r2SCAN gives Sr2CrTaO6 [Fm-3m] (no spin) an energy difference ΔE relative to the ferromagnetically initialised solution of 2240 meV per Cr atom.